First-principles data

Compound & Space group & Method & Remark & Result \\
\hline
Cd$_{5}$S$_{4}$Se & Imm2, orthorhombic & PET-MAD-S 1.6 (machine-learned potential) & - & conventional cell volume 520.2 Å³; number of formula units Z 2 \\
baddeleyite-type TaNO & - & r²SCAN+rVV10 & - & conventional cell volume (Z = 4) 127.2 Å³ \\
MnNi$_{4}$Si$_{5}$Ge & Cm, monoclinic & DFT-r2SCAN & - & conventional cell volume 299.3 Å³; number of formula units Z 2 \\
Ir$_{4}$MgZnHf$_{2}$ & I4/mmm, tetragonal & DFT-PBEsol & - & conventional cell volume 246.5 Å³; number of formula units Z 2 \\
ZnCd$_{4}$SeTe$_{4}$ & Imm2, orthorhombic & AM05 & - & conventional cell volume 633.2 Å³; number of formula units Z 2; volume per atom 31.66 Å³ \\
CrAu$_{5}$ & C2/m, monoclinic & HISS & not the ground state & conventional cell volume (Z = 2) 208.7 Å³ \\
BaNd2CuO5 & P4/mbm & r²SCAN+U & - & conventional cell volume 263.3 Å³; number of formula units Z 2 \\
TiMnPd6 & P4/mmm & BEEF-vdW & - & conventional cell volume 124.1 Å³; number of formula units Z 1; volume per atom 15.51 Å³ \\
Heusler YCu$_{2}$In & - & DFT-r2SCAN & - & conventional cell volume (16 atoms) 287.0 Å³; volume per atom 17.94 Å³ \\
KNaTaNbO$_{6}$ & R3m, rhombohedral & MACE-MPA-0+D3(BJ) (machine-learned potential) & - & conventional cell volume (hexagonal axes) 386.0 Å³; number of formula units Z 3 \\
Hf$_{3}$Cr$_{2}$C$_{4}$N & R3m, rhombohedral & DFT-PBEsol & doubtful & conventional cell volume (hexagonal axes, 30 atoms) 318.2 Å³ \\
Y$_{2}$MgGe$_{2}$ & P4/mbm, tetragonal & DFT-PBE & - & conventional cell volume 225.5 Å³; number of atoms in the cell 10 \\
Ru2Si & Pnma & DFT-PBEsol & - & conventional cell volume (Z = 4) 154.3 Å³; volume per atom 12.86 Å³ \\
Sc$_{3}$GaInN$_{5}$ & Fmm2, orthorhombic & PET-OMat-S+D3(BJ) (machine-learned potential) & - & conventional cell volume 451.7 Å³; number of atoms in the cell 40 \\
TiAg & Pm-3m, cubic & DFT-HSE06 & - & conventional cell volume 35.40 Å³; number of atoms in the cell 2 \\
LaPdSn$_{2}$ & Cmcm, orthorhombic & DFT-r2SCAN & - & conventional cell volume 405.9 Å³; number of formula units Z 4 \\
indium oxide chloride & Pmmn, orthorhombic & HSE06+D3 & - & conventional cell volume (Z = 2) 113.9 Å³; volume per atom 18.98 Å³ \\
CoNi & Pm-3m, cubic & EAM (force field) & - & conventional cell volume 22.12 Å³; number of formula units Z 1; volume per atom 11.06 Å³ \\
Mg$_{2}$HgZn$_{2}$Te$_{5}$ & R3m, rhombohedral & DFT-r2SCAN & - & conventional cell volume (hexagonal axes) 960.4 Å³; number of atoms in the cell 30 \\
Sr$_{4}$Te$_{3}$S & Pm-3m, cubic & DFT-r2SCAN & - & conventional cell volume (8 atoms) 283.7 Å³ \\
Cs$_{2}$NiMnBr$_{6}$ & R-3m, rhombohedral & r²SCAN+U+rVV10 & - & conventional cell volume (hexagonal axes, Z = 6) 1809 Å³; volume per atom 30.15 Å³ \\
In$_{3}$GaAlP$_{2}$As$_{3}$ & Cm, monoclinic & DFT-r2SCAN & - & conventional cell volume 498.9 Å³; number of formula units Z 2 \\
AlB2-type ZrB2 & P6/mmm & DFT-PBEsol & - & conventional cell volume (3 atoms) 30.23 Å³ \\
La2PdAu & Amm2 & DFT-r2SCAN & - & conventional cell volume 214.0 Å³; number of formula units Z 2; volume per atom 26.75 Å³ \\